Calculated properties

Calculations on ZnTiO₃ (zinc metatitanate) in P1̄, No. 2 with HSE06+BSE yield a lowest direct exciton binding energy of 1.211 eV, an optical gap (lowest bright exciton) of 4.152 eV and a RI at 589 nm (incl. excitons) of 2.057.

Calculations on K2UBr4Cl2 in C2/m with r2SCAN+U yield a μ_0M_s of 0.074 T.